Calculated properties

At the r2SCAN+rVV10 level, C₆H₃KN₂O₄ (Cc) shows an elastic tensor component C44 of 7.8 GPa, an elastic tensor component C55 of 61.5 GPa, an elastic tensor component C66 of 5.3 GPa, an elastic tensor component C15 of 41.8 GPa, an elastic tensor component C25 of 2.2 GPa and an elastic tensor component C35 of 60.6 GPa.
According to r2SCAN+rVV10, Cl₃Cs₃I₄Sn₂ (Imm2) has a convex hull distance ΔE_hull of 35 meV atom⁻¹, an atomisation energy per atom of 3.02 eV atom⁻¹, a theoretical density of 4.02 g/cm³ and a heat of formation with spin-orbit effects included of -1.422 eV atom⁻¹.
According to rVV10, δ-Er₂S₃ has a lattice constant a of 10.142 Å, a b lattice parameter of 4.001 Å, a cell parameter along the c axis of 17.643 Å and a β angle of 98.62 °.
According to r2SCAN, P on In's site next to a vacancy of In in zinc-blende InP (F-43m) (remark: P_In–v_In can rearrange into a lower defect) has a ΔE relative to the closest pair (lowest found, q = -1, d = 5.91 Å) of 0.57 eV.